DFT results

Task: estimate the HSEsol result for Sc$_2$SrSe$_4$ [P2/m, No. 10].
Answer: cell volume V (Z = 1) 184.7 Å³

Q: What does r2SCAN give for B2 HfCo [Pm-3m]?
A: The cell volume V (2 atoms) is 31.80 Å³.

Q: What does r2SCAN give for TbGaTeO6 [P312]?
A: The cell volume V is 111.0 Å³, the number of formula units Z is 1 and the volume per atom is 12.33 Å³.

Q: What does HSE06 give for ZrIn$_2$MgN$_4$ [I-42m, No. 121]?
A: The cell volume V (Z = 2) is 236.6 Å³ and the volume per atom is 14.79 Å³.

Task: estimate the r2SCAN result for AmAl$_4$Pr$_3$O$_{12}$ [C2, No. 5].
Answer: cell volume V 428.4 Å³ and number of atoms in the cell 40

Task: estimate the rMS-RPBEl result for ZnMnBaF$_6$ [P312, No. 149].
Answer: cell volume V (Z = 1) 153.4 Å³ and volume per atom 17.04 Å³

Task: estimate the vdW-DF2 result for alpha-Sm [R-3m, No. 166].
Answer: cell volume V (hexagonal axes) 322.4 Å³ and number of atoms in the cell 9

Q: What does optB86b-vdW give for Al$_2$Mn$_3$Si$_3$O$_{12}$ [Ia-3d, No. 230]?
A: The cell volume V (160 atoms) is 1584 Å³ and the volume per atom is 9.900 Å³.

Q: What does PBE give for PbSi$_3$C [C2/m, No. 12]?
A: The cell volume V is 380.1 Å³ and the number of atoms in the cell is 20.

Q: What does r2SCAN give for MoO [P4$_1$, No. 76]?
A: The cell volume V (Z = 16) is 380.5 Å³ and the volume per atom is 11.89 Å³.

Q: What does r2SCAN give for GaY$_4$SeS$_2$ [P2/m, No. 10]?
A: The cell volume V is 184.6 Å³ and the number of formula units Z is 1.

Task: estimate the r²SCAN+rVV10 result for Si$_2$PF$_{11}$ [P3m1, No. 156].
Answer: cell volume V (14 atoms) 214.2 Å³ and volume per atom 15.30 Å³

Q: What does MACE-MPA-0 (machine-learned potential) give for MnPt2 [Immm] (remark: not the ground state)?
A: The cell volume V (Z = 2) is 90.70 Å³.

Q: What does PET-MAD-S 1.6 (machine-learned potential) give for Zn$_4$PdPt [C2/m, No. 12]?
A: The cell volume V is 169.2 Å³ and the number of formula units Z is 2.

Task: estimate the r2SCAN result for In$_4$C [P-1, No. 2].
Answer: cell volume V 1861 Å³ and number of atoms in the cell 80

Q: What does SevenNet-0 (machine-learned potential) give for Ir2AgCu4 [R3m]?
A: The cell volume V (hexagonal axes) is 288.5 Å³ and the number of formula units Z is 3.

Task: estimate the r2SCAN result for marcasite-type RuSb2 [Pnnm].
Answer: cell volume V (Z = 2) 129.0 Å³

Task: estimate the MACE-MPA-0 (machine-learned potential) result for NiCoRuTa [Pmmm, No. 47].
Answer: cell volume V (4 atoms) 52.85 Å³

Task: estimate the SevenNet-0 (machine-learned potential) result for ZnSr$_3$O$_4$ [I-42m, No. 121].
Answer: cell volume V 282.1 Å³ and number of formula units Z 2

Task: estimate the optB88-vdW result for VS [P-6m2, No. 187].
Answer: cell volume V 26.76 Å³ and number of atoms in the cell 2

Q: What does r2SCAN give for Mo$_4$Ta [P-1, No. 2]?
A: The cell volume V is 80.20 Å³, the number of atoms in the cell is 5 and the volume per atom is 16.04 Å³.

Task: estimate the r2SCAN result for CdMgO$_2$ [R-3m, No. 166].
Answer: cell volume V (hexagonal axes) 134.2 Å³, number of formula units Z 3 and volume per atom 11.18 Å³

Task: estimate the PBEsol result for NaSb [P21/c].
Answer: cell volume V 465.8 Å³ and number of formula units Z 8

Q: What does r²SCAN+U+rVV10 give for CuSiO$_3$ [P4/mbm, No. 127]?
A: The cell volume V (Z = 4) is 271.4 Å³.